Compound; Space group; Method; Result
Na6Ho8O12(O2)3; P2_1/c; r2SCAN0, of the electrons alone, at long wavelengths; "refractive index 1.754; birefringence 0.065"
Pmn21 Ag3AsS4(110) on P21/m TiS3(001); -; r2SCAN+rVV10 with HSE06 band edges; "valence offset (film less substrate) 0.0387 eV; conduction offset (film less substrate) 0.541 eV"
CaB4; P4/mbm; the RPA on formation and cohesion (on r2SCAN's orbitals); "cohesive energy by the RPA 5.20 eV per atom; formation energy by the RPA -0.42 eV per atom"
KAlSbH; R3m; r2SCAN meta-GGA; "lattice constant a 4.359 Å; lattice constant c 19.06 Å; density 3.000 g/cm³; mean distance to the nearest neighbour 2.191 Å; shortest distance from K to its first shell of neighbours 2.771 Å; longest distance from K to its first shell of neighbours 2.771 Å"